DFT results

* CuVF6 (I4/mmm): DFT-r2SCAN energy above the convex hull 33 meV per atom, E_coh per atom 4.35 eV/atom, crystal density 3.29 g/cm^3
* Ca2Ni3PdSn4 (P-4m2): DFT-r2SCAN ΔHf -0.5 eV/atom
* Co4CuNiTi2 (P4/mmm), at 10 gigapascals: DFT-PBEsol magnetic moment 0.3 μB/atom
* TiB2 contact to 4H-SiC(000-1): r²SCAN with HSE06 band edges (remark: this method failed its lab check) Ec − EF at the interface 0.45 eV, EF − Ev at the interface 2.68 eV
* CrO8W2Y (P2/c): r²SCAN+U energy separation between the spin-up and spin-down valence band maxima 2.31 eV, width of the fully spin-polarized energy window above the CBM 1.01 eV
* Br6HgPtTl2 (Fm-3m): DFT-HSE06 calculated band gap including spin-orbit coupling 0.00 eV
* Al2PtRh (Pmmm): PBEsol+DMFT largest paramagnetic-state d-shell local moment at long times 0.036 μB, max. instantaneous d moment 1.109 μB, QP mass enhancement 1.028
* LuAsO4 (I41/amd): DFT-HSE06 calculated lowest direct band-gap energy E_dir 5.912 eV, median of the optical transition energies 12.45 eV
* rutile tin dioxide, pair made of Sn-site Zn and Sn-site In: DFT-HSE06 (remark: the host may rearrange around In_Sn–Zn_Sn(-1)) magnetic moment (q = -1) 0 μB
* ZrTaReMoS8 (Pmm2): HSE06+D3(BJ) density of states within about 0.4 eV of the Fermi energy 0.234 states/eV per atom
* AgBi24Se24Te23 (P1), (001) surface plane: r²SCAN+rVV10 surface energy σ 0.3 J/m2
* crystalline NbN gate electrode on amorphous HfSiO4, interfacial oxygen 4.5 nm⁻²: DFT-r2SCAN (remark: a learned potential made the glass) vacuum work function of the electrode cleaved from the insulator 5.735 eV
* SrYBi (I4/mmm): r²SCAN+rVV10 shear modulus μ 23.9 GPa, Young's modulus 59.6 GPa, Poisson's ratio ν 0.25, crystal density 6.17 g/cm^3, bulk modulus (K) 38.8 GPa, universal elastic anisotropy index 0.24
* Ca2O4Pd (Pbam), Pd vacancy, host decomposition products as atomic reservoirs: r²SCAN with HSE06 band edges (remark: further charges may be stable) formation energy at the VBM for charge state -4 12.29 eV
* Br5Cs2ISi (I4mm): r²SCAN+rVV10 calculated band gap 1.4 eV
* SrMn2C2 (I4/mmm): DFT-r2SCAN position of the reflectivity dip 410 nm, reflectivity at the bottom of the spectral dip 27 %